crystal  space group  theory  total magnetic moment [μB/formula unit]
Ga5Pd  I4/mcm  r2SCAN  0.00
GaCu16La15O48  Cm  r²SCAN+U  0.00